Computed values

Ga2CrVO6 in R3 / r²SCAN+U / formation energy relative to the convex hull 33 meV atom⁻¹ / ρ 5.70 g/cm3
Mn7SiO12 in I41/acd / r²SCAN+U / formation energy relative to the convex hull 0.0 meV atom⁻¹ / ρ 4.77 g/cm3 [expt.: density = 4.8 g/cm³ (braunite)]
orthorhombic C2HCuN4O2 in #19 / r²SCAN+rVV10 / formation energy relative to the convex hull 504 meV atom⁻¹ / cohesive energy Ec 4.68 eV atom⁻¹ / ρ 2.56 g/cm3
triclinic C44H24N4 in #2 / r²SCAN+rVV10 / formation energy relative to the convex hull 227 meV atom⁻¹ / cohesive energy Ec 5.66 eV atom⁻¹ / ρ 1.40 g/cm3